Computed values

| Formula | Symmetry | Theory | Remark | Result |
|---|---|---|---|---|
| amorphous Al72Sr17Si11 oxynitride with 23% N | - | r2SCAN+rVV10 | a learned potential made the glass | density 3.345 g/cm³; Young's modulus 130.030 GPa; mean coordination of the cations 4.709; mean bond length 2.022 Å; formation energy -2.761 eV/atom |
| Ca2InAl | P4/mmm | r2SCAN | - | absorption of a small sphere in water (400 to 700 nm) 20 μm²/μm³; absorption of a small sphere in water (700 to 1350 nm) 7.1 μm²/μm³ |